Computed values

compound, space group, method, remark, result
orthorhombic CuIr6Ti5, "Immm, #71", HSEsol, -, unit cell volume 340.2 Å³; number of formula units Z 2
tetragonal AlPO4, "I-4, #82", r²SCAN, -, unit cell volume 184.4 Å³; number of atoms in the cell 12
tetragonal SrSiAs2, "I-42d, #122", PET-OMAD-S (machine-learned potential), -, unit cell volume (16 atoms) 397.4 Å³; volume per atom 24.84 Å³
orthorhombic Sn2PdBa, "Cmcm, #63", r²SCAN, -, unit cell volume (16 atoms) 445.0 Å³; volume per atom 27.81 Å³
trigonal IrSe2, "P-3m1, #164", r²SCAN, -, unit cell volume 61.08 Å³; number of formula units Z 1
monoclinic Bi2Sc3ZrLa4Sb2, "C2, #5", PBEsol, -, unit cell volume (Z = 2) 675.6 Å³
hexagonal SnNi2Sr, "P63/mmc, #194", r²SCAN, -, unit cell volume 172.5 Å³; number of formula units Z 2; volume per atom 21.56 Å³
orthorhombic FeTiB3, "Cmcm, #63", r²SCAN, -, unit cell volume (Z = 4) 167.4 Å³
tetragonal PtSr2H4, "I4/mmm, #139", r²SCAN, -, unit cell volume (14 atoms) 205.5 Å³
monoclinic ZrSeTe, "P2/m, #10", rev-vdW-DF2, doubtful: it relaxed to a cell whose proportions differ from the given one's by over 8%, unit cell volume (Z = 2) 166.8 Å³
rhombohedral MgGeN2, "R3m, #160", PET-MAD-S 1.6 (machine-learned potential), -, "unit cell volume (hexagonal axes, Z = 3) 143.3 Å³"
rhombohedral Al2Ga3P2N3, "R3m, #160", PET-MAD-S 1.6 (machine-learned potential), -, unit cell volume (hexagonal axes) 430.1 Å³; number of atoms in the cell 30; volume per atom 14.34 Å³